{"compound": "Ge₅Sb₂Se₈", "space_group": "Cm, No. 8", "method": "r2SCAN+rVV10", "conventional cell volume (Z = 2) [Å³]": 723.9}
{"compound": "Cu₂ZnTiS₄", "space_group": "I-4, No. 82", "method": "MACE-MPA-0 (machine-learned potential)", "conventional cell volume [Å³]": 311.1, "number of atoms in the cell": 16}
{"compound": "α-AlO(OH)", "method": "r2SCAN+rVV10", "conventional cell volume [Å³]": 116.8, "number of formula units Z": 4, "volume per atom [Å³]": 7.300}
{"compound": "Li2AgIn", "space_group": "F-43m", "method": "PBEsol", "conventional cell volume [Å³]": 269.3, "number of formula units Z": 4, "volume per atom [Å³]": 16.83}